Computed values

La₂OsRu₂Ni (space group C2/m) by r2SCAN -> average nearest-neighbor distance at the 12-coordinate Os site 2.930 angstrom